Calculated properties

Sc2Ni12P7 (scandium nickel phosphide) (space group P-6, no. 174), substitutional Ta on the Sc site (Ta_Sc) (15-fold site), substituted fraction x = 1/4
functional: DFT-HSE06
density of states within about 0.4 eV of the Fermi level: 0.304 states/eV per atom

intermetallic Hf2ZnGa5 (space group Cmmm, no. 65)
functional: PET-MAD-S 1.6 (machine-learned potential)
lowest optical phonon at the zone centre (negative if imaginary): -66.14 cm⁻¹

VPd2 on F-terminated diamond(001)
functional: r2SCAN with HSE06 band edges
remark: this method failed its lab check
electron barrier: 1.24 eV
hole barrier: 4.05 eV

KAgC2 (space group P4/mmm)
functional: DFT-r2SCAN
lowest optical phonon at the zone centre (negative if imaginary): 62.78 cm⁻¹